Simulation summary

When AlPt₂Ti₂Sb (space group I4̄2d) is calculated with DFT (r2SCAN) (remark: signs depend on the cell's orientation), the electronic term of the EO tensor element r63 is 0.89 pm/V and the electronic term of the EO tensor element r41 is 0.89 pm/V.
When Al₇Ti₃ (space group Cmmm) is calculated with DFT (r2SCAN), the shear modulus is 85 GPa and the E-modulus is 204 GPa.
We ran DFT (r2SCAN) on Pd₄Zr₃Hf (space group Pm) and found that its real part of the dielectric function at 633 nm is -2.3 and its dielectric loss factor ε″ at 633 nm wavelength is 20.
When Cs₆IBr₅ (space group C2/m) is calculated with r²SCAN+rVV10, the density-of-states mass of conduction electrons is 0.38 m_e, the conduction band effective density of states Nc at room temperature is 5.8e+18 cm⁻³, the energy of the next conduction band above the lowest one is 1.12 eV, the effective mass (holes) is 7.4 m_e, the effective hole mass for density of states calculations is 15 m_e and the valence-band effective DOS at room temperature is 1.4e+21 cm⁻³.
When SnPt₂Y₂ (space group Cmmm) is calculated with DFT (r2SCAN), the Fermi-level DOS including spin-orbit effects is 0.53 per eV per atom.
We ran DFT (r2SCAN) on Bi₃Ga₃Y₁₀ (space group P6̄2m) and found that its magnitude of e²qQ/h at the Bi site is 251 MHz and its frequency of the uppermost Bi NQR line is 41.4 MHz.
When IrRhMg₂O₈ (space group Cmmm) (evaluated at temperature T = 300 K) is calculated with DFT (r2SCAN), the median phonon MFP for thermal transport is 53 nm, the median group velocity of heat-carrying phonons is 3.5 km s⁻¹ and the median lifetime of heat-carrying phonons is 13 ps.
When the 151Eu Mössbauer spectrum of EuZnSn (space group Pnma) is calculated with DFT (r2SCAN), the Eu isomer shift relative to EuF₃ is -9.7 mm/s, the Mössbauer quadrupole coupling of europium is 3.62 mm/s, the main component Vzz of the EFG tensor at Eu is 2.88 ×10²¹ V/m² and the electric field gradient asymmetry η at the europium nucleus is 0.17.
When Ca₆Se₅S (space group C2/m) (evaluated at temperature T = 600 K) is calculated with r²SCAN+rVV10, the 50% thermal conductivity accumulation frequency at 100 nm grain size is 83 cm^-1 and the 90% thermal conductivity accumulation frequency at 100 nm grain size is 136 cm^-1.
When Hg5Se4Te (space group R3m) is calculated with SevenNet-0 (machine-learned potential), the ΔHf is -0.20 eV atom⁻¹.
When A15 IrV₃ is calculated with hybrid DFT (HSE06), the ΔHf is -0.64 eV atom⁻¹.
We ran DFT (r2SCAN) on Zn₅Ag₇Sr (space group Imm2) and found that its Ag 4d orbital occupancy per atom is 9.9, its occupied Ag 4d band centre relative to EF is -5.07 eV, its Zn 3d orbital occupancy per atom is 10 and its occupied Zn 3d band centre relative to EF is -7.68 eV.
When RhCo₃Zr₄ (space group Pm) is calculated with DFT (r2SCAN), the Curie temperature is 127 K and the molecular-field ordering temperature is 187 K.
When ClF (space group I4mm) is calculated with hybrid DFT (HSE06), the computed Eg^dir is 4.42 eV.
When the Sn(100)–CaF₂(110) interface is calculated with r²SCAN+rVV10 with HSE06 band edges, the n-type SBH is 4.48 eV.
We ran r²SCAN+rVV10 on PaScI₆ (space group C2/m) and found that its in-plane electron effective mass is 1.0 m_e, its density-of-states mass of conduction electrons is 4.7 m_e, its conduction band effective density of states Nc at room temperature is 2.5e+20 cm⁻³, its energy separation to the next conduction band of the same spin is 0.00 eV, its effective mass (holes) is 6.3 m_e and its hole effective mass parallel to the layers is 4.8 m_e.